Computed values

Ru3Y4 (space group I-43m, cubic); r²SCAN (remark: metallic, and in good metals electrons carry most of the heat); B/G: 2.39; compressional wave velocity: 4.64 km s⁻¹; v_t: 2.40 km s⁻¹; average sound speed v_avg: 2.69 km s⁻¹; Debye temperature (Θ_D): 287 K; minimum phonon thermal conductivity: 0.67 W/mK
BiPd9La2 (space group P4/mmm, tetragonal); r²SCAN (remark: metallic, and in good metals electrons carry most of the heat); B/G: 2.76; compressional wave velocity: 4.10 km s⁻¹; v_t: 2.02 km s⁻¹; average sound speed v_avg: 2.27 km s⁻¹; Debye temperature (Θ_D): 258 K; minimum phonon thermal conductivity: 0.66 W/mK
Rh6CaSi3As (space group P-6m2, hexagonal); r²SCAN (remark: metallic, and in good metals electrons carry most of the heat); B/G: 2.30; compressional wave velocity: 6.14 km s⁻¹; v_t: 3.22 km s⁻¹; average sound speed v_avg: 3.60 km s⁻¹; Debye temperature (Θ_D): 438 K; minimum phonon thermal conductivity: 1.2 W/mK
CuPt2Mg3 (space group Cmmm, orthorhombic); r²SCAN (remark: metallic, and in good metals electrons carry most of the heat); B/G: 3.66; compressional wave velocity: 4.01 km s⁻¹; v_t: 1.80 km s⁻¹; average sound speed v_avg: 2.02 km s⁻¹; Debye temperature (Θ_D): 242 K; minimum phonon thermal conductivity: 0.68 W/mK